With vdW-DF-cx, we obtain for HfAlC2 (P4/mmm) a volume of the unit cell (Z = 1) of 45.42 Å³ and a volume per atom of 11.35 Å³. With DFT-r2SCAN, we obtain for Hf7TiO16 (P1) a volume of the unit cell (24 atoms) of 263.8 Å³ and a volume per atom of 10.99 Å³. With PET-OMAD-S+D3(BJ) (machine-learned potential), we obtain for ScIn2N3 (Cmc21) a volume of the unit cell of 353.2 Å³, a number of formula units Z of 4 and a volume per atom of 14.72 Å³. Calculations on MgGaBi (F-43m) with HSEsol yield a volume of the unit cell of 312.8 Å³, a number of atoms in the cell of 12 and a volume per atom of 26.07 Å³. With SCAN, we obtain for TiNbAl (P63/mmc) a volume of the unit cell (6 atoms) of 99.64 Å³. Calculations on Sr2Au2GeSi (P4mm) with optB86b-vdW yield a volume of the unit cell of 146.8 Å³ and a number of formula units Z of 1. With DFT-r2SCAN, we obtain for CaLaRhPt (Amm2) a volume of the unit cell (Z = 2) of 186.2 Å³. With DFT-HSE06, we obtain for Cu7Si (Fm-3m) a volume of the unit cell (Z = 4) of 382.0 Å³.